Calculated properties

* A15 V3Ga: DFT (LDA) unit cell volume (8 atoms) 102.3 Å³
* Zr2N2Te (space group P63/mmc): DFT-r2SCAN unit cell volume 167.5 Å³, number of formula units Z 2, volume per atom 16.75 Å³
* Pd5B (space group I4/mmm): PET-OMat-S (machine-learned potential) unit cell volume 171.7 Å³, number of formula units Z 2, volume per atom 14.31 Å³
* LaPtSb (space group F-43m): DFT-r2SCAN unit cell volume 319.7 Å³, number of formula units Z 4
* RhAgCu5Ta (space group P4/mmm): PET-OMAD-S (machine-learned potential) (remark: doubtful: the cells may differ in a second way, such as a distortion that only some of them made, so their differences needn't come from the stated change) unit cell volume (Z = 1) 104.9 Å³
* Nd4O4Se3 (space group Amm2): DFT-r2SCAN unit cell volume (22 atoms) 442.0 Å³, volume per atom 20.09 Å³
* Li2RaGeSe4 (space group I-42m): sX-LDA unit cell volume (Z = 2) 402.8 Å³
* K2TaAsO6 (space group Fm-3m): DFT-PBE unit cell volume 470.7 Å³, number of atoms in the cell 40, volume per atom 11.77 Å³